With r²SCAN, we obtain for tetragonal NbO4Si (I4_1/amd) a unit cell volume of 256.3 Å³ and a number of atoms in the cell of 24.